Calculated properties

Formula & Symmetry & System & Theory & RMS displacement of Sr along one axis at 298 K (r2SCAN+U) [Å] \\
\hline
Ba2SrMoO6 & P21/c, No. 14 & element: Sr & r2SCAN+U, harmonic & 0.079 \\